formula & symmetry & method & result \\
\hline
orthorhombic SnGa$_{3}$Ni$_{2}$La$_{2}$ & Cmmm & r²SCAN & unscreened Drude plasma energy 4.09 eV; lowest principal unscreened plasma frequency 1.69 eV; lowest plasmon energy 12.95 eV; plasmonic FOM (−Re ε/Im ε) at 633 nm 0.07; solar absorptance of an opaque sample 45 %; visible light transmittance of a 10 nm film 33 % \\
In5Te & Cm & r²SCAN & unscreened Drude plasma energy 5.19 eV; lowest principal unscreened plasma frequency 4.16 eV; lowest plasmon energy 12.03 eV; plasmonic FOM (−Re ε/Im ε) at 633 nm 0.74; solar absorptance of an opaque sample 25 %; visible light transmittance of a 10 nm film 16 % \\
tetragonal Au$_{5}$Sb & P4/mmm & r²SCAN & unscreened Drude plasma energy 5.93 eV; lowest principal unscreened plasma frequency 5.71 eV; lowest plasmon energy 12.08 eV; plasmonic FOM (−Re ε/Im ε) at 633 nm 0.66; solar absorptance of an opaque sample 28 %; visible light transmittance of a 10 nm film 21 % \\
orthorhombic IrRh$_{5}$Ti$_{2}$ & Pbam & r²SCAN & unscreened Drude plasma energy 5.33 eV; lowest principal unscreened plasma frequency 5.24 eV; lowest plasmon energy 9.76 eV; solar absorptance of an opaque sample 33 %; visible light transmittance of a 10 nm film 9 %; hyperbolic bandwidth 0.00 eV \\
hexagonal AlNiDy & P-62m & r²SCAN & unscreened Drude plasma energy 3.83 eV; lowest principal unscreened plasma frequency 2.91 eV; lowest plasmon energy 15.01 eV; solar absorptance of an opaque sample 40 %; visible light transmittance of a 10 nm film 22 %; hyperbolic bandwidth 0.00 eV \\
orthorhombic Mo$_{3}$W$_{2}$Ta$_{3}$ & Immm & r²SCAN & unscreened Drude plasma energy 6.69 eV; lowest principal unscreened plasma frequency 5.52 eV; lowest plasmon energy 15.26 eV; plasmonic FOM (−Re ε/Im ε) at 633 nm 0.13; solar absorptance of an opaque sample 36 %; visible light transmittance of a 10 nm film 19 % \\
CaBiO3 & Pnma & r²SCAN & unscreened Drude plasma energy 1.76 eV; lowest principal unscreened plasma frequency 0.49 eV; lowest plasmon energy 1.21 eV; spectral width of the transmission window above the plasmon 0.11 eV; solar absorptance of an opaque sample 75 %; visible light transmittance of a 10 nm film 73 % \\
rhombohedral ZnIr$_{2}$MgSc$_{4}$ & R-3m & r²SCAN & unscreened Drude plasma energy 3.48 eV; lowest principal unscreened plasma frequency 3.39 eV; lowest plasmon energy 13.65 eV; solar absorptance of an opaque sample 50 %; visible light transmittance of a 10 nm film 39 %; hyperbolic bandwidth 0.00 eV \\
tetragonal GaAuTi$_{2}$ & P4/mmm & r²SCAN & unscreened Drude plasma energy 4.27 eV; lowest principal unscreened plasma frequency 2.68 eV; lowest plasmon energy 13.46 eV; solar absorptance of an opaque sample 44 %; visible light transmittance of a 10 nm film 25 %; hyperbolic bandwidth 0.00 eV \\
tetragonal AuPd$_{2}$La$_{2}$ & P4/mbm & r²SCAN & unscreened Drude plasma energy 3.84 eV; lowest principal unscreened plasma frequency 3.74 eV; lowest plasmon energy 11.01 eV; plasmonic FOM (−Re ε/Im ε) at 633 nm 0.24; solar absorptance of an opaque sample 44 %; visible light transmittance of a 10 nm film 38 % \\
monoclinic Au$_{8}$Ag$_{2}$Rh & C2/m & r²SCAN & unscreened Drude plasma energy 5.26 eV; lowest principal unscreened plasma frequency 4.77 eV; plasmonic FOM (−Re ε/Im ε) at 633 nm 0.99; solar absorptance of an opaque sample 30 %; visible light transmittance of a 10 nm film 32 %; hyperbolic bandwidth 0.00 eV \\
tetragonal In$_{3}$CoLa$_{4}$ & P4/mmm & r²SCAN & unscreened Drude plasma energy 3.32 eV; lowest principal unscreened plasma frequency 2.70 eV; lowest plasmon energy 11.41 eV; plasmonic FOM (−Re ε/Im ε) at 633 nm 0.03; solar absorptance of an opaque sample 41 %; visible light transmittance of a 10 nm film 21 % \\
Y4SbSe2 & Cmcm & r²SCAN+rVV10 & unscreened Drude plasma energy 2.14 eV; lowest principal unscreened plasma frequency 2.00 eV; lowest plasmon energy 15.02 eV; plasmonic FOM (−Re ε/Im ε) at 633 nm 0.04; solar absorptance of an opaque sample 52 %; visible light transmittance of a 10 nm film 43 % \\
monoclinic Zr$_{2}$RhTe$_{4}$ & C2/m & r²SCAN+rVV10 & unscreened Drude plasma energy 2.75 eV; lowest principal unscreened plasma frequency 2.29 eV; lowest plasmon energy 18.18 eV; solar absorptance of an opaque sample 51 %; visible light transmittance of a 10 nm film 38 %; hyperbolic bandwidth 0.00 eV \\
orthorhombic Pd$_{2}$MgSc$_{2}$ & Immm & r²SCAN & unscreened Drude plasma energy 4.21 eV; lowest principal unscreened plasma frequency 2.99 eV; lowest plasmon energy 10.29 eV; plasmonic FOM (−Re ε/Im ε) at 633 nm 0.35; solar absorptance of an opaque sample 41 %; visible light transmittance of a 10 nm film 39 % \\
orthorhombic Sn$_{2}$Ag$_{5}$Sr & Immm & r²SCAN & unscreened Drude plasma energy 4.98 eV; lowest principal unscreened plasma frequency 4.71 eV; lowest plasmon energy 7.95 eV; plasmonic FOM (−Re ε/Im ε) at 633 nm 0.52; solar absorptance of an opaque sample 36 %; visible light transmittance of a 10 nm film 35 % \\
tetragonal In$_{4}$Ag$_{8}$Ba & I4/mmm & r²SCAN & unscreened Drude plasma energy 5.52 eV; lowest principal unscreened plasma frequency 4.77 eV; lowest plasmon energy 8.22 eV; plasmonic FOM (−Re ε/Im ε) at 633 nm 1.2; solar absorptance of an opaque sample 27 %; visible light transmittance of a 10 nm film 30 % \\
rhombohedral Zr$_{2}$HfMg & R3m & r²SCAN & unscreened Drude plasma energy 3.97 eV; lowest principal unscreened plasma frequency 2.41 eV; lowest plasmon energy 15.04 eV; plasmonic FOM (−Re ε/Im ε) at 633 nm 0.34; solar absorptance of an opaque sample 36 %; visible light transmittance of a 10 nm film 26 % \\
tetragonal Ni$_{8}$BaP$_{4}$ & I4/m & r²SCAN & unscreened Drude plasma energy 2.92 eV; lowest principal unscreened plasma frequency 2.86 eV; lowest plasmon energy 16.64 eV; plasmonic FOM (−Re ε/Im ε) at 633 nm 0.33; solar absorptance of an opaque sample 42 %; visible light transmittance of a 10 nm film 33 % \\
monoclinic In$_{4}$Ag$_{4}$Ba$_{3}$ & C2/m & r²SCAN & unscreened Drude plasma energy 3.42 eV; lowest principal unscreened plasma frequency 2.52 eV; lowest plasmon energy 8.92 eV; plasmonic FOM (−Re ε/Im ε) at 633 nm 0.82; solar absorptance of an opaque sample 39 %; visible light transmittance of a 10 nm film 46 % \\
monoclinic Al$_{2}$AgBa$_{2}$ & C2/c & r²SCAN & unscreened Drude plasma energy 2.10 eV; lowest principal unscreened plasma frequency 1.64 eV; lowest plasmon energy 9.34 eV; plasmonic FOM (−Re ε/Im ε) at 633 nm 0.02; solar absorptance of an opaque sample 48 %; visible light transmittance of a 10 nm film 28 % \\
tetragonal CuLaBN & P4/nmm & r²SCAN & unscreened Drude plasma energy 5.09 eV; lowest principal unscreened plasma frequency 4.03 eV; lowest plasmon energy 2.36 eV; spectral width of the transmission window above the plasmon 0.00 eV; plasmonic FOM (−Re ε/Im ε) at 633 nm 0.81; solar absorptance of an opaque sample 42 % \\
Ta2RuPt6 & C2/m & r²SCAN & unscreened Drude plasma energy 3.63 eV; lowest principal unscreened plasma frequency 3.37 eV; lowest plasmon energy 13.20 eV; plasmonic FOM (−Re ε/Im ε) at 633 nm 0.01; solar absorptance of an opaque sample 38 %; visible light transmittance of a 10 nm film 16 % \\
Mg2Au6Ga & P42/mnm & r²SCAN & unscreened Drude plasma energy 5.85 eV; lowest principal unscreened plasma frequency 5.32 eV; plasmonic FOM (−Re ε/Im ε) at 633 nm 1.6; solar absorptance of an opaque sample 21 %; visible light transmittance of a 10 nm film 28 %; hyperbolic bandwidth 0.00 eV \\
tetragonal SnAu$_{4}$Ag$_{4}$ & I4/mmm & r²SCAN & unscreened Drude plasma energy 6.83 eV; lowest principal unscreened plasma frequency 6.77 eV; plasmonic FOM (−Re ε/Im ε) at 633 nm 1.8; solar absorptance of an opaque sample 22 %; visible light transmittance of a 10 nm film 37 %; hyperbolic bandwidth 0.00 eV \\
tetragonal AlTc$_{2}$Pa & P4/mmm & r²SCAN & unscreened Drude plasma energy 5.78 eV; lowest principal unscreened plasma frequency 5.00 eV; lowest plasmon energy 16.69 eV; solar absorptance of an opaque sample 41 %; visible light transmittance of a 10 nm film 19 %; hyperbolic bandwidth 0.00 eV \\
Y2NiSn6 & Cmmm & r²SCAN & unscreened Drude plasma energy 4.46 eV; lowest principal unscreened plasma frequency 2.50 eV; lowest plasmon energy 14.07 eV; plasmonic FOM (−Re ε/Im ε) at 633 nm 0.18; solar absorptance of an opaque sample 39 %; visible light transmittance of a 10 nm film 21 % \\
hexagonal Zn$_{3}$PdRh$_{2}$Zr$_{3}$ & P-62m & r²SCAN & unscreened Drude plasma energy 3.41 eV; lowest principal unscreened plasma frequency 2.88 eV; lowest plasmon energy 13.47 eV; solar absorptance of an opaque sample 40 %; visible light transmittance of a 10 nm film 21 %; hyperbolic bandwidth 0.00 eV \\
orthorhombic MgCuBaTe$_{3}$ & Cmcm & r²SCAN+rVV10 & unscreened Drude plasma energy 2.08 eV; lowest principal unscreened plasma frequency 1.53 eV; lowest plasmon energy 13.33 eV; solar absorptance of an opaque sample 72 %; visible light transmittance of a 10 nm film 87 %; hyperbolic bandwidth 0.00 eV \\
monoclinic Al$_{3}$InSr$_{2}$ & Cm & r²SCAN & unscreened Drude plasma energy 2.48 eV; lowest principal unscreened plasma frequency 1.94 eV; lowest plasmon energy 11.67 eV; solar absorptance of an opaque sample 43 %; visible light transmittance of a 10 nm film 14 %; hyperbolic bandwidth 0.00 eV \\
MgPd2In & Cmcm & r²SCAN & unscreened Drude plasma energy 7.04 eV; lowest principal unscreened plasma frequency 6.91 eV; lowest plasmon energy 11.77 eV; plasmonic FOM (−Re ε/Im ε) at 633 nm 1.9; solar absorptance of an opaque sample 26 %; visible light transmittance of a 10 nm film 57 % \\
cubic GaCaF$_{6}$ & Fm-3m & r²SCAN & unscreened Drude plasma energy 1.10 eV; lowest plasmon energy 1.15 eV; spectral width of the transmission window above the plasmon 8.64 eV; solar absorptance of an opaque sample 84 %; visible light transmittance of a 10 nm film 99 %; absorptive part ε$_{2}$ of the interband dielectric function averaged from 800 to 2500 nm 0.96 \\